Simulation summary

Crystal  Space group  Method  Result
NbTaAl2  I4/mmm  PET-OMAD-S (machine-learned potential)  volume of the unit cell 131.0 Å³; number of formula units Z 2
orthorhombic In3Ga2PAs4  Imm2  optPBE-vdW  volume of the unit cell 538.3 Å³; number of formula units Z 2; volume per atom 26.91 Å³
rhombohedral Ba2FeIrO6  R-3m  r²SCAN  volume of the unit cell (hexagonal axes) 809.4 Å³; number of formula units Z 6
Mg5LaAg4  P4/mmm  PBEsol  volume of the unit cell 198.5 Å³; number of atoms in the cell 10; volume per atom 19.85 Å³
orthorhombic BaGa2Ge2  Cmcm  r²SCAN  volume of the unit cell 483.6 Å³; number of atoms in the cell 20
rhombohedral RbY4BiTe4  R3m  r2SCAN+rVV10  volume of the unit cell (hexagonal axes, Z = 3) 972.3 Å³
TiV2Ga4  I4/mmm  HSE06  volume of the unit cell 204.8 Å³; number of formula units Z 2; volume per atom 14.63 Å³
monoclinic MgTi5N6  C2/m  r²SCAN  volume of the unit cell (24 atoms) 227.8 Å³; volume per atom 9.490 Å³
trigonal TiNbNi2Zn2  P-3m1  HSEsol+SOC  volume of the unit cell 78.35 Å³; number of formula units Z 1
monoclinic C2H6MnO6  P2_1/c  r2SCAN+U+rVV10  volume of the unit cell 582.0 Å³; number of formula units Z 4
rhombohedral Pb3Zn2S4Te  R3m  r²SCAN  volume of the unit cell (hexagonal axes) 895.2 Å³; number of formula units Z 3; volume per atom 29.84 Å³
vysotskite (PdS)  P42/m  PBE  volume of the unit cell 283.0 Å³; number of formula units Z 8
monoclinic BaMgPdZn  Cm  r²SCAN  volume of the unit cell (Z = 2) 211.9 Å³
cubic SrSnO3  Pm-3m  PBE  volume of the unit cell (Z = 1) 69.62 Å³
ZrAg5Sb  P4/mmm  r²SCAN  volume of the unit cell 144.6 Å³; number of atoms in the cell 7
AuAgF6  R-3  PBEsol  volume of the unit cell (hexagonal axes) 402.1 Å³; number of atoms in the cell 24; volume per atom 16.76 Å³